Computed values

Crystal & Space group & Case & Theory & Result \\
\hline
MgAgAl3 & P21/m & - & DFT-r2SCAN & shear modulus 33.1 GPa; Young's modulus 86.2 GPa; Poisson ratio 0.30; density 3.94 g/cm³; hydrostatic bulk modulus 71.9 GPa; universal anisotropy index 0.39 \\
anti-Ruddlesden-Popper Ca$_{4}$Sb$_{2}$O (101) surface & - & top layer CaO, then Ca, from the bulk band edges & DFT-HSE06 & surface ionization energy 2.63 eV \\